Calculated properties

At the DFT (LDA) level, ordered Mg₀.₆Zn₀.₄Te (I4̄m2) shows a cell volume per atom of 30.7 Å3/atom.
According to DFT (r2SCAN), the point defect V_{Ta} (q = 0) in γ-TaON (site 4i at 0.19 0 0.8, Ta-rich) has an unrelaxed defect formation energy of 16.36 eV and a total moment difference (final − initial) of 1 μ_B.
At the r2SCAN+rVV10 level, amorphous Si72H23N5 at 2.150 g/cm³ (remark: a learned potential made the glass) shows a mean Born effective charge of hydrogen of -0.58 e, a mean Born effective charge of nitrogen of -3.26 e and a mean Born effective charge of silicon of 0.41 e.
According to r2SCAN with HSE06 band edges, 6H-SiC(0001) with a Tl overlayer (remark: this method failed its lab check) has a Schottky barrier height for electrons of 0.79 eV and a Schottky barrier height for holes of 2.12 eV.
At the r2SCAN+U+rVV10 level, HgCrBr₃ (R3̄) shows a ΔEf of -0.71 eV per atom.
According to rev-vdW-DF2, the (100) surface of TiAg4 (I4/m) (16.1 Å film) has a near-Fermi-level density of states (DOS, window half-width ≈ 0.2 eV) of 0.732 states/eV per atom.
At the DFT (r2SCAN) level, Ba₂SrCl₆ (P6̄2m) shows a C13 of 26.47 GPa, a C33 of 56.79 GPa, a C44 of 20.59 GPa, a ν_VRH of 0.300, a vL (polycrystal) of 4.082 km s⁻¹ and a S-wave velocity of the polycrystalline material of 2.180 km s⁻¹.
At the r2SCAN+rVV10 shifted to the HSE06 gap level, K2PuCl5 (Pnma) shows a photon energy hν at the 1 per micron onset of direct absorption of 3.48 eV, a calculated offset of the absorption onset above the band gap of 0.05 eV, a photon energy hν at the 10 per micron onset of direct absorption of 6.05 eV, an absorption coefficient at 589 nm from direct transitions of 0.00 per μm and an ideal solar cell efficiency for a 0.5 μm thick absorber with direct absorption only of 1.1 %.